r2SCAN+rVV10 predicts that NaYMo2O8 (I-4) has a vertical energy gap from the conduction band edge to the next band up of 0.50 eV, a smallest energy separation to the next band among states near the valence band maximum of 0.00 eV, a minimum eigenvalue of the hole effective-mass tensor of 2.41 m₀, a highest hole effective mass in any crystal direction of 12.98 m₀, an energy separation between the VBM and the opposite-spin valence band edge of 0.00 eV and a splitting between the top two valence bands at the VBM of 0.00 eV.